With PET-MAD-S 1.6 (machine-learned potential), we obtain for TiHfCN (R3m) a unit cell volume (hexagonal axes, Z = 3) of 131.8 Å³ and a volume per atom of 10.99 Å³.

Calculations on TiZrHfN3 (Imm2, No. 44) with PET-OMAD-S (machine-learned potential) yield a unit cell volume (Z = 2) of 130.5 Å³.

Calculations on CsCl-type lithium auride (Pm-3m, No. 221) with r²SCAN+D3(BJ) yield a unit cell volume (2 atoms) of 28.97 Å³.

With r2SCAN, we obtain for ZnHgPt2 (P4/mmm, No. 123) a unit cell volume (4 atoms) of 63.44 Å³.

Calculations on Zn5Mg2S7 (R3m, No. 160) with r2SCAN yield a unit cell volume (hexagonal axes, Z = 3) of 857.7 Å³ and a volume per atom of 20.42 Å³.

With PBEsol, we obtain for Na2BaPb2Te4 (C2/m) a unit cell volume of 639.1 Å³ and a number of formula units Z of 2.

Calculations on rock-salt titanium monocarbide (Fm-3m, No. 225) with HSE06+D3 yield a unit cell volume of 77.04 Å³ and a number of atoms in the cell of 8.

Calculations on AlSc2Cs3F12 (P-1, No. 2) with r2SCAN yield a unit cell volume (Z = 2) of 612.4 Å³.